Calculated properties

The (11-24) facet of hexagonal holmium scandium boride HoScB4 [#191] was studied in r2SCAN meta-GGA, where its surface energy equals 2.39 J/m2.
P-type carriers in orthorhombic zinc beryllium sulfide ZnBeS2 [#31] was studied in r2SCAN + spin-orbit coupling, where its Seebeck coefficient at 900 K (doping 1e+18 per cm³) equals 667 μV/K, its Seebeck coefficient at 900 K (doping 1e+19 per cm³) equals 469 μV/K, its Seebeck coefficient at 900 K (doping 1e+20 per cm³) equals 274 μV/K and its Seebeck coefficient at 900 K (doping 1e+21 per cm³) equals 121 μV/K.
orthorhombic hafnium tantalum carbide HfTa2C3 [#71] was studied in r2SCAN meta-GGA, where its net moment equals 0.00 μB/atom.
tetragonal Y5AgAu4 intermetallic [#123] was studied in r2SCAN meta-GGA, where its bulk modulus equals 89 GPa.